Simulation summary

Within r2SCAN, K3NpO2F5 (I41/amd) is found to have a m*_DOS (electrons) of 29 m₀, a conduction band effective density of states N_c at 300 K of 3.9e+21 per cm³, an energy difference from the first conduction band to the next with the same spin of 0.00 eV, an energy separation to the opposite-spin conduction band minimum of 0.18 eV, a valence band DOS mass of 32 m₀ and a valence band effective density of states N_v at 300 K of 4.5e+21 per cm³.
monoclinic CuSi2P3 (Cc) was studied in r2SCAN, where its m*_DOS (electrons) equals 0.82 m₀, its conduction band effective density of states N_c at 300 K equals 1.9e+19 per cm³, its E_CB2 − E_CB1 equals 0.66 eV, its m_h equals 0.55 m₀, its valence band DOS mass equals 1.4 m₀ and its valence band effective density of states N_v at 300 K equals 4e+19 per cm³.
PaI4F (I4/m) was studied in r²SCAN+rVV10, where its m*_DOS (electrons) equals 26 m₀, its conduction band effective density of states N_c at 300 K equals 3.4e+21 per cm³, its E_CB2 − E_CB1 equals 0.11 eV, its m_h equals 3.2 m₀, its valence band DOS mass equals 6.8 m₀ and its valence band effective density of states N_v at 300 K equals 4.5e+20 per cm³.
Within r²SCAN+U, quadruple perovskite YCu3Fe4O12 (Im-3) is found to have a m*_DOS (electrons) of 28 m₀, a conduction band effective density of states N_c at 300 K of 3.8e+21 per cm³, an energy difference from the first conduction band to the next with the same spin of 0.00 eV, a m_h of 2.3 m₀, a valence band DOS mass of 4.7 m₀ and a valence band effective density of states N_v at 300 K of 2.6e+20 per cm³.
Within r²SCAN+rVV10, trigonal Mg4CdSe5 (P3m1) is found to have a m*_DOS (electrons) of 0.29 m₀, a conduction band effective density of states N_c at 300 K of 3.9e+18 per cm³, an E_CB2 − E_CB1 of 0.52 eV, a m_h of 1.1 m₀, a valence band DOS mass of 1.5 m₀ and a valence band effective density of states N_v at 300 K of 4.6e+19 per cm³.
Within r²SCAN+U, tetragonal CaInCr2O8 (I-4m2) is found to have a m*_DOS (electrons) of 2.2 m₀, a conduction band effective density of states N_c at 300 K of 8.2e+19 per cm³, an energy difference from the first conduction band to the next with the same spin of 0.11 eV, a m_h of 10 m₀, a valence band DOS mass of 10 m₀ and a valence band effective density of states N_v at 300 K of 8e+20 per cm³.
Within r2SCAN, trigonal ScAlTeO6 (P-31c) is found to have a m*_DOS (electrons) of 2.7 m₀, a conduction band effective density of states N_c at 300 K of 1.1e+20 per cm³, an E_CB2 − E_CB1 of 0.48 eV, a m_h of 3.5 m₀, a valence band DOS mass of 13 m₀ and a valence band effective density of states N_v at 300 K of 1.2e+21 per cm³.
Within r²SCAN+U+rVV10, monoclinic WP5O15 (P21/m) is found to have a m*_DOS (electrons) of 13 m₀, a conduction band effective density of states N_c at 300 K of 1.1e+21 per cm³, an energy difference from the first conduction band to the next with the same spin of 0.00 eV, a m_h of 13 m₀, an in-plane effective mass of holes of 8.4 m₀ and a valence band DOS mass of 15 m₀.